Simulation summary

LiMgPdSn-type FeCoRuSi
functional: r²SCAN
conventional cell volume: 190.6 Å³
number of formula units Z: 4
volume per atom: 11.91 Å³

MoSSe in P3m1, trigonal
functional: PBE+D3(BJ)
unit cell volume (12 atoms): 221.1 Å³

CdMnO2 in Pmmm, orthorhombic
functional: MACE-MPA-0 (machine-learned potential)
volume of the unit cell: 50.74 Å³
number of formula units Z: 1

1T-platinum disulfide
functional: vdW-DF2
conventional cell volume: 64.14 Å³
number of atoms in the cell: 3
volume per atom: 21.38 Å³

VO2(B) in C2/m
functional: PBE
conventional cell volume (24 atoms): 275.1 Å³

NaTl8YTe6 in I4/m, tetragonal
functional: r²SCAN+rVV10
unit cell volume: 1015 Å³
number of formula units Z: 2
volume per atom: 31.71 Å³

YO2 in I4/mmm, tetragonal
functional: r²SCAN
unit cell volume: 76.98 Å³
number of atoms in the cell: 6

Pb5S2Se2Te in R3m
functional: PBEsol
unit cell volume (hexagonal axes): 845.6 Å³
number of formula units Z: 3

In3GaSb2As2 in P3m1, trigonal
functional: PBEsol
volume of the unit cell: 239.9 Å³
number of formula units Z: 1

LaNi2RuB in P4/mmm, tetragonal
functional: r²SCAN
cell volume (5 atoms): 70.60 Å³

cubic perovskite calcium zirconate
functional: SCAN
unit cell volume: 69.35 Å³
number of atoms in the cell: 5
volume per atom: 13.87 Å³

TmAu2 in I4/mmm, tetragonal
functional: RPBE
unit cell volume (6 atoms): 127.1 Å³